First-principles data

r²SCAN shifted to the HSE06 gap run on KScF4 (C2/m) finished: refractive index for 589 nm light polarised parallel to the b-axis = 1.41, index of refraction at 589 nm for light polarized 20° from the c-axis = 1.42, refractive index for 589 nm light polarised at an angle of 38° to the a-axis = 1.43
r²SCAN+rVV10 shifted to the HSE06 gap run on Rb4KTl3Br8 (R-3m) finished: n⊥c (λ = 589 nm) = 1.86, refractive index along the c axis at 589 nm = 1.85
r²SCAN+rVV10 shifted to the HSE06 gap run on triclinic CH₃NH₃C₄H₅O₆ (P1, no. 1) finished: refractive index at 589 nm in a direction 27° from the b axis = 1.51, index of refraction at 589 nm for light polarized 5° from the c-axis = 1.58, refractive index for 589 nm light polarised at an angle of 18° to the a-axis = 1.62
r²SCAN shifted to the HSE06 gap run on rhombohedral potassium barium molybdenum oxide (K₂BaMo₂O₈) (R-3m, no. 166) finished: n⊥c (λ = 589 nm) = 1.88, refractive index along the c axis at 589 nm = 1.87
r²SCAN+U shifted to the HSE06 gap run on BiIn2CrO6 (R3) finished: n⊥c (λ = 589 nm) = 2.37, refractive index along the c axis at 589 nm = 2.34
r²SCAN shifted to the HSE06 gap run on tetragonal LaCm(PO₄)₂ (I-4m2, no. 119) finished: n⊥c (λ = 589 nm) = 1.73, refractive index along the c axis at 589 nm = 1.80
r²SCAN shifted to the HSE06 gap run on monoclinic indium gallium oxide (InGa₃O₆) (Cm, no. 8) finished: index of refraction at 589 nm for light polarized 20° from the c-axis = 1.90, refractive index for 589 nm light polarised parallel to the b-axis = 1.93, refractive index for 589 nm light polarised at an angle of 39° to the a-axis = 1.95
r²SCAN+rVV10 shifted to the HSE06 gap run on monoclinic PrTlP₂S₇ (P2₁/c, no. 14) finished: RI at 589 nm (almost normal to the bc plane) = 2.48, refractive index for 589 nm light polarised parallel to the b-axis = 2.51, index of refraction at 589 nm for light polarized 4° from the c-axis = 2.55